Computed values

| formula | space group | case | functional | remark | result |
|---|---|---|---|---|---|
| ordered W0.125Mo0.875 | Fm-3m, no. 225 | - | EAM (force field) | doubtful: the cell is unstable against strain in DFT | bulk modulus B 135 GPa |
| Be3MgTe4 | P-43m, no. 215 | temperature: 300, mass of: Mg, mass: 9.0 | Boltzmann equation in r²SCAN+rVV10, with Mg's mass set to 9 | - | r2SCAN Boltzmann-transport lattice thermal conductivity κ_lat at 300 K, averaged over x, y and z, with the mass of one element artificially changed 18.43 W/m·K; phonon thermal conductivity κph in the highest-κ direction at 300 K, from the Boltzmann equation with r2SCAN and a modified mass for one element 18.43 W/m·K; lowest directional κL at 300 K (r2SCAN, phonon BTE, mass of one element altered) 18.43 W/m·K; κL,max/κL,min at 300 K (r²SCAN, BTE, mass of one element modified) 1.00; r2SCAN BTE isotope-pure κph at T = 300 K, averaged over directions, with one element assigned a different mass 21.00 W/m·K; mean relative phonon linewidth at 300 K (BTE, r2SCAN, one element's mass changed) 0.69 % |
| Ba3SrPt3 | R-3 | - | DFT (r2SCAN) | - | barium 5p occupation number per atom 6.0; centre of gravity of the occupied Ba 5p states with respect to the Fermi energy -13.86 eV; platinum 5d occupation number per atom 9.5; centre of gravity of the occupied Pt 5d states with respect to the Fermi energy -2.60 eV |
| Tl3Fr2Sb | C2/c, no. 15 | - | DFT (r2SCAN) | - | worst-axis ρ0λ 504 ×10⁻¹⁶ Ω m² |